C36H28N2NiO2 (P-1) was studied in r²SCAN+rVV10, where its CBM effective mass equals 6.10 m₀.
Within r²SCAN+rVV10, C₃H₃KN₁₀O₂ (P1̄) is found to have a CBM effective mass of 15.00 m₀.
FeO₆Sr₂W (P2₁/c) was studied in r²SCAN+U, where its CBM effective mass equals 2.40 m₀.
Within r²SCAN-L, MgHgZn2Te4 (Aem2) is found to have a CBM effective mass of 0.11 m₀.
CaTe2O5 (P21/c) was studied in DFT (r2SCAN), where its CBM effective mass equals 1.00 m₀.
Within DFT-LDA, Br₆Li₂Sn (P3̄1m) is found to have a CBM effective mass of 0.40 m₀.
Within r²SCAN+rVV10, MgCdTeSe (I212121) is found to have a CBM effective mass of 0.18 m₀.
ordered Sc₀.₅In₀.₅N (P3m1) (-3.6% axial strain along [0001] at fixed cross-section) was studied in r²SCAN+rVV10, where its CBM effective mass equals 0.22 m₀.
CsNa2TaSe3O (Cm) was studied in hybrid DFT (HSE06), where its CBM effective mass equals 1.21 m₀.
Within r²SCAN+rVV10, CdSnO3 (R-3c) is found to have a CBM effective mass of 0.19 m₀.
Within r²SCAN+rVV10, C₁₃H₁₂ClN₃O₄ (C2/c) is found to have a CBM effective mass of 10.00 m₀.
Within r²SCAN+rVV10, At₅Ce₄Ru (C2/m) is found to have a CBM effective mass of 3.30 m₀.
Li6PO5I (F-43m) (+1% biaxial strain in the (001) plane) was studied in hybrid DFT (HSE06), where its CBM effective mass equals 0.51 m₀.
Cl₆Hg₃PuS₂ (C2/m) was studied in r²SCAN+rVV10, where its CBM effective mass equals 50.00 m₀.
O₈P₂PbTi (C2/m) (lattice fixed to that of CaTiP₂O₈) was studied in DFT (PBEsol) (remark: doubtful), where its CBM effective mass equals 2.02 m₀.
InNaS₂ (P3̄m1) was studied in DFT (PBEsol), where its CBM effective mass equals 0.19 m₀.
Within r²SCAN+rVV10, C₆H₅N₅ (Cc) is found to have a CBM effective mass of 5.20 m₀.
K₂O₄TlV (Pmmn) was studied in DFT (r2SCAN), where its CBM effective mass equals 1.40 m₀.
Within r²SCAN+U, Fr2CoO3 (Cmcm) is found to have a CBM effective mass of 13.00 m₀.
Within DFT (PBEsol), ordered Hg₀.₄Zn₀.₆S₀.₈Se₀.₂ (Imm2) is found to have a CBM effective mass of 0.07 m₀.
Within r²SCAN+D3(BJ)-ATM+SOC, ordered Cs₁.₅K₁.₅H₂F (C2) (remark: doubtful) is found to have a CBM effective mass of 0.82 m₀.
Within r²SCAN+rVV10, BeCu₂SnTe₄ (I4̄) is found to have a CBM effective mass of 0.22 m₀.
ordered Cs₁.₅Na₀.₅AgBi (Pm) was studied in r²SCAN+rVV10, where its CBM effective mass equals 0.30 m₀.
Within DFT-LDA, KAuS2 (Cmcm) (on the lattice of RbAuS2) is found to have a CBM effective mass of 0.53 m₀.
rock-salt NaBr (Fm-3m) (-2% uniaxial strain along [110]) was studied in DFT-LDA, where its CBM effective mass equals 0.29 m₀.
Within r²SCAN+rVV10, Br₆MgPu (P3̄1m) is found to have a CBM effective mass of 38.00 m₀.
Ge₂K₆O₇ (P2₁/c) was studied in DFT (r2SCAN), where its CBM effective mass equals 0.46 m₀.
Within r²SCAN+U, CrF₆MnRb (P312) is found to have a CBM effective mass of 16.00 m₀.
Within DFT (PBEsol), AgCdRbSe₂ (I4̄m2) is found to have a CBM effective mass of 0.12 m₀.
Within r²SCAN+rVV10, BiF₈Ta (P2₁/m) is found to have a CBM effective mass of 9.00 m₀.
Within r²SCAN+rVV10, Hg₃K₂S₈Si₂ (C2) is found to have a CBM effective mass of 0.47 m₀.
O₃Rh₂(II) was studied in DFT (r2SCAN), where its CBM effective mass equals 1.40 m₀.